DFT results

LDA run on ScInSe3 in P2_1/m finished: volume of the conventional unit cell = 237.0 Å³, number of formula units Z = 2
r²SCAN+D3(BJ) run on PtPdS4 in C2/m finished: unit cell volume = 234.3 Å³, number of formula units Z = 2
r2SCAN run on Co3GaAl2 in P4/mmm finished: volume of the conventional unit cell = 67.89 Å³, number of formula units Z = 1
HSE06 run on Sr3IrO5 in C2/c finished: cell volume V = 529.2 Å³, number of atoms in the cell = 36
r2SCAN run on ordered Mg0.25Cd0.75S in P3m1 finished: volume of the unit cell (8 atoms) = 197.8 Å³, volume per atom = 24.72 Å³
MACE-MPA-0 (machine-learned potential) run on Zr5S4 in I4/m finished: volume of the conventional unit cell = 368.8 Å³, number of atoms in the cell = 18, volume per atom = 20.49 Å³
PBEsol run on Na2Li2SnO4 in C2/m finished: unit cell volume (18 atoms) = 213.6 Å³
PBE run on Zr3WN4 in P-6m2 finished: unit cell volume = 92.68 Å³, number of atoms in the cell = 8
r2SCAN run on Sr2CaAs4 in Fdd2 finished: volume of the unit cell (56 atoms) = 1541 Å³, volume per atom = 27.52 Å³
SG4 run on CaLaAlSn in Amm2 finished: unit cell volume = 233.4 Å³, number of formula units Z = 2
r2SCAN run on CsMg4P3 in P4/mmm finished: volume of the unit cell = 202.0 Å³, number of formula units Z = 1, volume per atom = 25.26 Å³
MACE-MPA-0 (machine-learned potential) run on NiSc in Pm-3m finished: cell volume = 32.01 Å³, number of formula units Z = 1, volume per atom = 16.01 Å³
MACE-MPA-0 (machine-learned potential) run on ordered Ga0.8Al0.2P in I-4 finished: conventional cell volume = 417.4 Å³, number of atoms in the cell = 20
r2SCAN run on FeCo2Pt in P4/mmm finished: unit cell volume (Z = 1) = 49.76 Å³, volume per atom = 12.44 Å³
r²SCANh run on CdSn7Nb8O28 in C2 finished: unit cell volume (Z = 2) = 1251 Å³, volume per atom = 14.22 Å³
r2SCAN run on ZrVC2 in P6_3/mmc finished: volume of the conventional unit cell (Z = 2) = 86.75 Å³
r²SCANh run on Cs8Sn7PoI8O48 in P312 finished: unit cell volume (72 atoms) = 1333 Å³, volume per atom = 18.51 Å³
PBEsol run on Pt2CoNi4Al7 in Pm finished: cell volume = 174.0 Å³, number of formula units Z = 1, volume per atom = 12.43 Å³
MACE-MPA-0 (machine-learned potential) run on ordered Sr0.5Ca0.5RuO3 in P4/mmm finished: unit cell volume = 124.0 Å³, number of atoms in the cell = 10
PET-MAD-S 1.6+D3(BJ) (machine-learned potential) run on CuAgCdGeTe4 in C2 finished: unit-cell volume (Z = 2) = 477.7 Å³
EAM (force field) run on Fe5Co3 in Im-3m finished: unit cell volume (Z = 2) = 183.2 Å³
r2SCAN run on Pd6AgGa2 in Fmmm finished: volume of the conventional unit cell (36 atoms) = 537.8 Å³
r2SCAN run on Ag2Cu2Al5In3 in Fmm2 finished: cell volume = 913.7 Å³, number of formula units Z = 4, volume per atom = 19.04 Å³
r2SCAN run on SrSc4HfN6 in P-3m1 finished: unit cell volume = 150.0 Å³, number of formula units Z = 1, volume per atom = 12.50 Å³